{"compound": "Al₄Pt₃La₂Si", "space_group": "P-4m2, No. 115", "method": "DFT-r2SCAN", "hull distance [meV/atom]": 74, "atomisation energy per atom [eV/atom]": 5.44, "N(EF) [per eV per atom]": 0.54, "unrenormalised electronic heat capacity coefficient [mJ/(mol K²)]": 12.8, "calculated density [g/cm3]": 8.51, "ΔHf (incl. SOC) [eV/atom]": -1.042}
{"compound": "MgAg₂SiS₄", "space_group": "I-4, No. 82", "method": "DFT-r2SCAN", "lattice vibrational entropy at 50 K [J/(mol K)]": 45.6, "lattice vibrational entropy at 100 K [J/(mol K)]": 100.8, "lattice vibrational entropy at 200 K [J/(mol K)]": 190.4, "lattice vibrational entropy at 298 K [J/(mol K)]": 256.8, "lattice vibrational entropy at 600 K [J/(mol K)]": 387.2, "lattice vibrational entropy at 1000 K [J/(mol K)]": 486.4}
{"compound": "Bi₃Pt₄CaBa₂", "space_group": "P-4m2, No. 115", "method": "r²SCAN+rVV10", "hull distance [meV/atom]": 109, "atomisation energy per atom [eV/atom]": 4.64, "N(EF) [per eV per atom]": 0.44, "unrenormalised electronic heat capacity coefficient [mJ/(mol K²)]": 10.3, "calculated density [g/cm3]": 10.95, "ΔHf (incl. SOC) [eV/atom]": -0.672}
{"compound": "ferric oxide (Fe₂O₃)", "space_group": "Ia-3, No. 206", "method": "r²SCAN+U", "lattice vibrational entropy at 50 K [J/(mol K)]": 2.5, "lattice vibrational entropy at 100 K [J/(mol K)]": 15.0, "lattice vibrational entropy at 200 K [J/(mol K)]": 52.0, "lattice vibrational entropy at 298 K [J/(mol K)]": 86.0, "lattice vibrational entropy at 600 K [J/(mol K)]": 161.5, "lattice vibrational entropy at 1000 K [J/(mol K)]": 222.5, "lab value": "Fe2O3 (α, R-3c): standard entropy 21.5 cal/(mol K) (298 K)"}
{"compound": "RuNi4Ag3", "space_group": "P1", "method": "PBEsol+DMFT", "electronic specific heat coefficient [mJ/(mol K²)]": 85.44}
{"compound": "AgNi2VS4", "space_group": "P-42m", "method": "PBEsol+DMFT", "electronic specific heat coefficient [mJ/(mol K²)]": 67.048}
{"compound": "ZnFe₂Zr₆", "space_group": "Immm, No. 71", "method": "DFT-r2SCAN", "hull distance [meV/atom]": 122, "atomisation energy per atom [eV/atom]": 5.01, "N(EF) [per eV per atom]": 0.76, "unrenormalised electronic heat capacity coefficient [mJ/(mol K²)]": 16.20, "calculated density [g/cm3]": 6.77}
{"compound": "Sr₈Sb₅Te", "space_group": "I-4, No. 82", "method": "r²SCAN+rVV10", "hull distance [meV/atom]": 0.0, "atomisation energy per atom [eV/atom]": 3.66, "N(EF) [per eV per atom]": 0.53, "unrenormalised electronic heat capacity coefficient [mJ/(mol K²)]": 17.4, "calculated density [g/cm3]": 4.86, "ΔHf (incl. SOC) [eV/atom]": -1.378}
{"compound": "Au₂RuO₅", "space_group": "I4mm, No. 107", "system": "on the lattice of RuCu2O5", "method": "PBEsol+DMFT", "electronic specific heat coefficient [mJ/(mol K²)]": 26.720}
{"compound": "Sc2MgZn5", "space_group": "Amm2", "method": "DFT-r2SCAN", "hull distance [meV/atom]": 63, "atomisation energy per atom [eV/atom]": 2.42, "N(EF) [per eV per atom]": 0.46, "unrenormalised electronic heat capacity coefficient [mJ/(mol K²)]": 8.56, "calculated density [g/cm3]": 5.40}
{"compound": "MgZnNiF6", "space_group": "P-31c", "method": "r²SCAN+U", "lattice vibrational entropy at 50 K [J/(mol K)]": 9.0, "lattice vibrational entropy at 100 K [J/(mol K)]": 41.4, "lattice vibrational entropy at 200 K [J/(mol K)]": 122.4, "lattice vibrational entropy at 298 K [J/(mol K)]": 190.8, "lattice vibrational entropy at 600 K [J/(mol K)]": 333.0, "lattice vibrational entropy at 1000 K [J/(mol K)]": 444.6}
{"compound": "Ti5Si2Bi", "space_group": "I4/mcm", "method": "DFT-r2SCAN", "hull distance [meV/atom]": 25, "atomisation energy per atom [eV/atom]": 4.98, "N(EF) [per eV per atom]": 0.84, "unrenormalised electronic heat capacity coefficient [mJ/(mol K²)]": 15.76, "calculated density [g/cm3]": 6.19, "ΔHf (incl. SOC) [eV/atom]": -0.591}
{"compound": "CuSc₃S", "space_group": "Cmcm, No. 63", "method": "DFT-r2SCAN", "hull distance [meV/atom]": 33, "atomisation energy per atom [eV/atom]": 4.73, "N(EF) [per eV per atom]": 0.57, "unrenormalised electronic heat capacity coefficient [mJ/(mol K²)]": 6.70, "calculated density [g/cm3]": 3.94}
{"compound": "Al₂GaScO₆", "space_group": "C2/c, No. 15", "method": "DFT-r2SCAN", "Cv(50 K) [J/(mol K)]": 13, "Cv(100 K) [J/(mol K)]": 53, "Cv(200 K) [J/(mol K)]": 126, "Cv(298 K) [J/(mol K)]": 172, "Cv(600 K) [J/(mol K)]": 224, "Cv(1000 K) [J/(mol K)]": 240}
{"compound": "non-crystalline La₄₄Ti₂₆Ca₂₄W₆", "method": "DFT-r2SCAN", "remark": "a learned potential made the glass; the alloy has partly unmixed", "vibrational contribution to the entropy at 300 K [k_B per atom]": 5.57, "phonon zero-point energy [meV/atom]": 20.3}
{"compound": "Sr2PdF6", "space_group": "Cmce", "method": "DFT-r2SCAN", "Cv(50 K) [J/(mol K)]": 44.1, "Cv(100 K) [J/(mol K)]": 108.9, "Cv(200 K) [J/(mol K)]": 173.7, "Cv(298 K) [J/(mol K)]": 198.0, "Cv(600 K) [J/(mol K)]": 216.9, "Cv(1000 K) [J/(mol K)]": 221.4}
{"compound": "AuSc₄C₂Sb", "space_group": "P-6m2, No. 187", "method": "DFT-r2SCAN", "hull distance [meV/atom]": 34, "atomisation energy per atom [eV/atom]": 5.45, "N(EF) [per eV per atom]": 0.36, "unrenormalised electronic heat capacity coefficient [mJ/(mol K²)]": 6.72, "calculated density [g/cm3]": 6.24, "ΔHf (incl. SOC) [eV/atom]": -0.791}
{"compound": "neodymium antimonide (NdSb)", "space_group": "Fm-3m, No. 225", "method": "r²SCAN+rVV10", "remark": "4f levels left out", "hull distance [meV/atom]": 0.0, "N(EF) [per eV per atom]": 0.11, "unrenormalised electronic heat capacity coefficient [mJ/(mol K²)]": 0.54, "calculated density [g/cm3]": 6.84, "ΔHf (incl. SOC) [eV/atom]": -1.445, "lab value": "formation enthalpy -58.8 kcal/mol, or -1.27 eV/atom (NaCl type)"}
{"compound": "Ga₅Ni₂Y", "space_group": "Immm, No. 71", "method": "DFT-r2SCAN", "hull distance [meV/atom]": 49, "atomisation energy per atom [eV/atom]": 3.96, "N(EF) [per eV per atom]": 0.28, "unrenormalised electronic heat capacity coefficient [mJ/(mol K²)]": 5.36, "calculated density [g/cm3]": 7.22}
{"compound": "Sn₂InRh₂NiLa₃", "space_group": "Amm2, No. 38", "method": "DFT-r2SCAN", "hull distance [meV/atom]": 2, "atomisation energy per atom [eV/atom]": 4.83, "N(EF) [per eV per atom]": 0.70, "unrenormalised electronic heat capacity coefficient [mJ/(mol K²)]": 14.94, "calculated density [g/cm3]": 8.40, "ΔHf (incl. SOC) [eV/atom]": -0.807}
{"compound": "RuV₂C", "space_group": "R-3m, No. 166", "method": "DFT-r2SCAN", "hull distance [meV/atom]": 50, "atomisation energy per atom [eV/atom]": 6.27, "N(EF) [per eV per atom]": 0.69, "unrenormalised electronic heat capacity coefficient [mJ/(mol K²)]": 6.52, "calculated density [g/cm3]": 7.90}
{"compound": "Zn₅Sr₂Ge₃", "space_group": "P4mm, No. 99", "method": "DFT-r2SCAN", "hull distance [meV/atom]": 2, "atomisation energy per atom [eV/atom]": 2.68, "N(EF) [per eV per atom]": 0.24, "unrenormalised electronic heat capacity coefficient [mJ/(mol K²)]": 5.7, "calculated density [g/cm3]": 6.00}
{"compound": "In₃Au₃AgPd₂", "space_group": "P-62m, No. 189", "method": "DFT-r2SCAN", "hull distance [meV/atom]": 102, "atomisation energy per atom [eV/atom]": 3.41, "N(EF) [per eV per atom]": 0.27, "unrenormalised electronic heat capacity coefficient [mJ/(mol K²)]": 5.76, "calculated density [g/cm3]": 12.78, "ΔHf (incl. SOC) [eV/atom]": -0.242}
{"compound": "Sc2Ni3Cu4", "space_group": "Fmmm", "method": "DFT-r2SCAN", "hull distance [meV/atom]": 0.0, "atomisation energy per atom [eV/atom]": 4.49, "N(EF) [per eV per atom]": 0.63, "unrenormalised electronic heat capacity coefficient [mJ/(mol K²)]": 13.32, "calculated density [g/cm3]": 7.33}